## Rb6Bi7Te14 (P-3m1), (0001) surface
r²SCAN+rVV10 results
work function: 5.95 eV

## Cs2KSbF6 (Fm-3m)
DFT-r2SCAN results
shear modulus: 15 GPa
Young's modulus: 40 GPa

## Ag2HgGeTe2Se2 (Fmm2), conduction electrons
r²SCAN + spin-orbit coupling results
remark: The undoped crystal's own electrons and holes change the coefficient by 10 μV/K or more up to 10¹⁹ per cm³ at 300 K, up to 10¹⁹ at 600 K and up to 10²⁰ at 900 K, and the second set's often at heavier doping and lower temperature too. Those values hang on the overlap, and on giving electrons and holes the same relaxation time. r2SCAN can close a real gap. HSE06 gives these bands a gap of 0.20 eV
highest power factor over relaxation time (with a coefficient of at least 100 microvolt per K, 300 K): 2.8 ×10¹⁰ W/(m K² s)
highest power factor over relaxation time (with a coefficient of at least 100 microvolt per K, 600 K): 9.2 ×10¹⁰ W/(m K² s)
highest power factor over relaxation time (with a coefficient of at least 100 microvolt per K, 900 K): 22 ×10¹⁰ W/(m K² s)

## Zn2CoCl6 (C2/c)
r²SCAN+U+rVV10 results
electrons per atom (filled shells, Zn 3d): 10
band centre from the valence band top (filled shells, Zn 3d): -5.11 eV
electrons per atom (filled shells, Co 3d): 7.2
band centre from the valence band top (filled shells, Co 3d): -2.74 eV
electrons per atom (filled shells, Cl 3p): 5.6
band centre from the valence band top (filled shells, Cl 3p): -1.77 eV

## Nb3S2 (I4/mmm)
r²SCAN+rVV10 results
bulk modulus: 83 GPa

## MgCdZn2Te4 (I-42m), Li on Cd's site
r²SCAN+rVV10 with HSE06 band edges results
remark: further charges may be stable
unpaired electrons (charge 0): 1
unpaired electrons (charge -1): 0.00

## C40H28MnN2O6 (P-1)
r²SCAN+rVV10 shifted to the HSE06 gap results
refractive index at long wavelengths: 1.88
electronic permittivity: 3.52
refractive index at 589 nm: 1.99
birefringence at long wavelengths: 0.485
birefringence at 589 nm: 0.644
onset of direct absorption at 1 per μm: 2.91 eV

## La8GeSe4S3 (R-3m)
r²SCAN+rVV10 results
permittivity at 633 nm (ε1): 0.69
permittivity at 633 nm (ε2): 4.3

## LaPd3S4 (Pm-3n), spin-orbit: if heavy
phonons alone in r²SCAN, at 300 K results
phonon-limited resistivity at 300 K: 79.04 μΩ cm
mean free path of electrons at 300 K in r2SCAN, with any correction for spin-orbit coupling: 4.9 nm

## C8H7ClO2 (P21/c)
r²SCAN+rVV10 results
electron mass (at 3° from a): 2.9 m_e
electron mass (at 3° from the normal to the ab plane): 3.6 m_e
electron mass (along b): 14 m_e

## Ca2Cu7Zn3 (P2/m)
DFT-r2SCAN results
interband ε2 (3 eV): 5.2
interband ε2 (5 eV): 4.6

## La2Ni4ZnSb3 (P-4m2)
DFT-r2SCAN results
volume: 19.3 Å³/atom

## Be8Ta3Ti (Fmmm)
PET-OMat-S (machine-learned potential) results
volume: 11.5 Å³/atom

## La2CoIr (Amm2)
DFT-r2SCAN results
mean field temperature: 436 K

## Cs2Li2TiTe4 (C222)
r²SCAN+rVV10 results
distance to the next valence band: 0.73 eV

## Ta2PtAl (Immm)
DFT-r2SCAN results
unscreened plasma energy of free electrons: 5.76 eV
least unscreened plasma energy over polarisations: 3.47 eV
lowest plasmon: 21.03 eV
plasmonic quality −ε1/ε2 at 633 nm: 0.10
sunlight absorbed by an opaque piece: 39 %
daylight through a 10 nm film: 23 %

## InTaSe2 (P-6m2)
DFT-r2SCAN results
shear modulus: 23.7 GPa
Young's modulus: 61.2 GPa
Poisson ratio: 0.29
density: 7.89 g/cm³
hydrostatic bulk modulus: 48.3 GPa
universal anisotropy index: 5.9

## ML phosphorene supported on HfSiS
r²SCAN+rVV10 results
unrelaxed work of separation: 0.306 J/m²
spacing: 3.35 Å
work function of the contact: 4.75 eV
change of vacuum level on adding the sheet: -0.0200 eV

## Sr3Au7Ge4 (Imm2)
DFT-r2SCAN results
states at Fermi level with spin-orbit coupling: 0.30 per eV per atom

## Sr2HfO4 (I41/acd)
r²SCAN + spin-orbit coupling results
r2SCAN gap with the coupling: 4.65 eV

## Hf3Pd2In3 (P-62m)
the RPA on formation and cohesion (on r²SCAN's orbitals) results
remark: from fcc In
formation energy by the RPA: -0.47 eV per atom

## KCO2H (Cmcm), +1% biaxial strain in the (100) plane
r²SCANh results
calculated smallest direct gap: 5.766 eV
median energy of the optical transitions: 14.36 eV

## AgGaTeS (Cc)
DFT-r2SCAN results
electronic permittivity by r2SCAN: 8.08

## Nb4Fe7Ge (P-3m1)
DFT-r2SCAN results
shear modulus: 91 GPa
Young's modulus: 233 GPa